YTiRuO6 (Pna21), double counting: following, bands: r2scan, kelvin: 600, wavelength: 633 by r²SCAN+DMFT at 600 K with no U on the anions (remark: as a metal, which may be false) => gap of the paramagnet in DMFT's optics 0.0 eV, reflectance at 633 nm by DMFT 25 %, absorption coefficient at 633 nm by DMFT 6.5 per μm, weight of the conductivity under 0.5 eV by DMFT, as a share of the bands' 18 %, solar absorptance of a metal's flat surface by DMFT 76 %, daylight transmittance of a metal's 10 nm film by DMFT 60 %